Calculated properties

| Crystal | Symmetry | Method | g(EF) [per eV per atom] |
|---|---|---|---|
| monoclinic CuZn₄ | #8 | r2SCAN | 0.22 |